SnSe<sub>2</sub> (#140)
functional: DFT (LDA)
unit-cell volume (Z = 4): 296.7 Å³

InGa<sub>3</sub>TeSe<sub>3</sub> (#156)
functional: PBE+D3(BJ)
unit-cell volume: 216.7 Å³
number of atoms in the cell: 8